Computed values

LAK run on InBN₂ (space group P3m1) finished: unit cell volume = 43.72 Å³, number of atoms in the cell = 4
r²SCAN run on CdSe₃I₂ (space group P3̄) finished: unit-cell volume = 1316 Å³, number of atoms in the cell = 36
r²SCAN run on WMoRhPt (space group Pmmm) finished: cell volume V = 59.48 Å³, number of formula units Z = 1, volume per atom = 14.87 Å³
PBE run on PbSiGe2 (space group R3m) finished: cell volume (hexagonal axes, Z = 3) = 327.0 Å³
r²SCAN run on AgMn₃Ti₈ (space group P4/mmm) finished: conventional cell volume = 181.7 Å³, number of atoms in the cell = 12
HISS run on Zr3MoC4 (space group I4/mmm) finished: volume of the conventional unit cell = 191.5 Å³, number of atoms in the cell = 16
r²SCAN run on ScGa3N4 (space group Cm) finished: volume of the conventional unit cell = 193.9 Å³, number of formula units Z = 2
MACE-MPA-0 (machine-learned potential) run on PbZnSSe (space group R3m) (remark: doubtful: it relaxed to a cell whose proportions differ from the given one's by over 8%) finished: unit-cell volume (hexagonal axes) = 306.2 Å³, number of atoms in the cell = 12, volume per atom = 25.52 Å³
r²SCAN run on TaVAl (space group Amm2) finished: unit cell volume (24 atoms) = 368.6 Å³
LDA run on LaSr (space group P4/mmm) finished: unit cell volume = 78.01 Å³, number of formula units Z = 1
r²SCAN run on CaTeO₄ (space group P2/c) finished: volume of the unit cell (12 atoms) = 157.8 Å³
PET-OMat-S (machine-learned potential) run on TaV5Ni2 (space group P-4m2) finished: volume of the unit cell = 106.7 Å³, number of formula units Z = 1, volume per atom = 13.34 Å³
r²SCAN run on Ta₄Sr₃O₁₂ (space group Im3̄) finished: cell volume = 509.6 Å³, number of formula units Z = 2, volume per atom = 13.41 Å³
vdW-DF2 run on MgLiH₃ (space group R3c) finished: unit cell volume (hexagonal axes, 30 atoms) = 286.5 Å³, volume per atom = 9.551 Å³
r²SCAN run on Ga₃Fe₂N₅ (space group Imm2) finished: cell volume (Z = 2) = 226.6 Å³
PBEsol run on Fe₄ZrMg (space group F4̄3m) finished: unit-cell volume = 316.2 Å³, number of formula units Z = 4, volume per atom = 13.17 Å³
SG4 run on Ga₃Al₂As₅ (space group Imm2) finished: volume of the conventional unit cell = 452.9 Å³, number of atoms in the cell = 20
MACE-MPA-0 (machine-learned potential) run on Ni₆Pt₃Fe₂Mn (space group Pmm2) finished: unit-cell volume = 151.4 Å³, number of atoms in the cell = 12
PBEsol run on rhombohedral perovskite CuLaO₃ finished: volume of the conventional unit cell (hexagonal axes) = 338.1 Å³, number of atoms in the cell = 30, volume per atom = 11.27 Å³
AM05 run on spinel Ga₂ZnO₄ (space group Fd3̄m) finished: cell volume = 583.6 Å³, number of atoms in the cell = 56, volume per atom = 10.42 Å³
SevenNet-l3i5 (machine-learned potential) run on Mn₂Cd₄Se₃Te₃ (space group Pm) finished: cell volume = 377.0 Å³, number of formula units Z = 1, volume per atom = 31.42 Å³
r2SCAN+D4 run on Bi₂Se₃ (space group C2/m) finished: unit cell volume = 293.2 Å³, number of atoms in the cell = 10
PET-OMat-S (machine-learned potential) run on CuAu-I AlGaAs₂ finished: unit cell volume = 94.70 Å³, number of formula units Z = 1
PBEsol run on Pb₄STe₃ (space group P1̄) finished: volume of the conventional unit cell = 248.8 Å³, number of formula units Z = 1